Simulation summary

| formula | symmetry | method | calculated band gap in one spin channel [eV] |
|---|---|---|---|
| rhombohedral Mg1 Pa3 Rb3 S8 | No. 166 | HSE06 | 3.45 |
| AgMnCrS4 | Imma | HSE06 | 1.74 |
| orthorhombic Nb2 O12 P3 | No. 60 | HSE06 | 5.21 |
| rhombohedral Mn1 Se2 | No. 166 | HSE06 | 1.47 |